| Crystal | Space group | Method | Result |
|---|---|---|---|
| MgCdSi2Sb2P2 | C2 | r2SCAN | conventional cell volume 403.7 Å³; number of formula units Z 2 |
| Ca2AgSi | Fm-3m | TM | conventional cell volume 369.4 Å³; number of atoms in the cell 16; volume per atom 23.09 Å³ |
| RbCu3TeSe | P3m1 | WC | conventional cell volume 165.1 Å³; number of formula units Z 1 |
| ZnBe2Te3 | P6_3mc | r2SCAN | conventional cell volume (12 atoms) 295.1 Å³ |